Calculated properties

| Crystal | Symmetry | Theory | Result |
|---|---|---|---|
| Gd2HgPtAl8Ge4 | C2/m | SevenNet-l3i5 (machine-learned potential) | unit cell volume 654.3 Å³; number of formula units Z 2; volume per atom 20.45 Å³ |
| Hf1 Mg2 O8 Sn2 | C2/m, No. 12 | MACE-MPA-0 (machine-learned potential) | cell volume (26 atoms) 338.3 Å³; volume per atom 13.01 Å³ |